First-principles data

Formula; Functional; Areal energy density of the interface [J/m^2]
Au on GaN(10-10); DFT-r2SCAN; 1.48
CoAl on AlGaAs2(110); DFT-r2SCAN; 1.49
GdSi/Si(110) metal-semiconductor junction; DFT-r2SCAN; 0.934
ErS/6H-SiC(0001) metal-semiconductor junction; DFT-r2SCAN; 1.65
ZrH/β-Ga2O3(100) metal-semiconductor junction; DFT-r2SCAN; -4.15
Ba/AlN(000-1) metal-semiconductor junction; DFT-r2SCAN; 1.52
VSi2/Ge(111) metal-semiconductor junction; DFT-r2SCAN; 1.82
BePd/GaN(10-10) metal-semiconductor junction; DFT-r2SCAN; 1.48
MoSi2 on Ga2AsSb(001); DFT-r2SCAN; 1.79
Ca5Si3/Si(111) metal-semiconductor junction, with interfacial Zn; DFT-r2SCAN; 0.36
Sb on In2AsP(001); DFT-r2SCAN; 0.450
Pd5B2/AlP(001) metal-semiconductor junction; DFT-r2SCAN; 0.58
Nb3Ir/H-terminated diamond(110) metal-semiconductor junction; DFT-r2SCAN; 1.83
NbB2/CdZnTe2(001) metal-semiconductor junction; DFT-r2SCAN; 1.07
ScPt on CdS(000-1); DFT-r2SCAN; -0.56
Nb3Au2/SiGe(110) metal-semiconductor junction; DFT-r2SCAN; 0.48
Rh/ZnO(10-10) metal-semiconductor junction; DFT-r2SCAN; 2.03
Ni3B/c-BN(110) metal-semiconductor junction; DFT-r2SCAN; 4.14
V5Si3 on SiGe(001); DFT-r2SCAN; 1.71
YIr on diamond(001); DFT-r2SCAN; 3.06
α-FeSi2/Si(111) metal-semiconductor junction, with interfacial Al; DFT-r2SCAN; 1.29
Nb3In/CdZnTe2(110) metal-semiconductor junction; DFT-r2SCAN; 0.78
TaSi2/Si(110) metal-semiconductor junction, with interfacial P; DFT-r2SCAN; 1.38
Zr/AlAs(001) metal-semiconductor junction; DFT-r2SCAN; -1.30
HfRh on InAlP2(001); DFT-r2SCAN; 0.05
Zr/β-Ga2O3(-201) metal-semiconductor junction; DFT-r2SCAN; -5.60
ScNiSi/4H-SiC(000-1) metal-semiconductor junction; DFT-r2SCAN; 1.73
Pt7Cu/GaAs(001) metal-semiconductor junction; DFT-r2SCAN; -0.17
NbB on ZnO(000-1); DFT-r2SCAN; -0.75
YB2 on ZnS(110); DFT-r2SCAN; -0.23
PtGe2/GaN(10-10) metal-semiconductor junction; DFT-r2SCAN; 1.40
Sc3In on SiGe(110); DFT-r2SCAN; -0.30